First-principles data

1. K2MnVBr6 [P21/c]: r2SCAN+U+rVV10 Mn local moment 4.56 Bohr magnetons, V local moment 2.63 Bohr magnetons
2. KTl2CrF6 [Fm-3m]: r2SCAN+U Cr local moment 2.40 Bohr magnetons
3. Ag3SbBr8 [R-3m]: r2SCAN+rVV10 Ag local moment 0.15 Bohr magnetons, Sb local moment 0.03 Bohr magnetons
4. Ti3Nb3Ge2 [R32]: r2SCAN Ti local moment 0.26 Bohr magnetons
5. FeCuAl [P4/nmm]: r2SCAN Fe local moment 2.48 Bohr magnetons, Al local moment -0.06 Bohr magnetons
6. Cs2U3PuO12 [R-3m]: r2SCAN+U Pu local moment 3.54 Bohr magnetons
7. RuBrCl2 [Ama2]: r2SCAN+rVV10 Ru local moment 0.22 Bohr magnetons, Br local moment 0.03 Bohr magnetons
8. Pd3Pt [Cmmm]: r2SCAN Pt local moment 0.42 Bohr magnetons